1. monoclinic Pr$_{2}$Te$_{4}$O$_{11}$ (C2/c), (101) face, against: InP: band alignment (HSE06, as a correction to r2SCAN) (remark: 4f levels left out) barrier for electrons from InP by HSE06 2.67 eV, barrier for holes from InP by HSE06 0.73 eV, limiting barrier from InP by HSE06 0.73 eV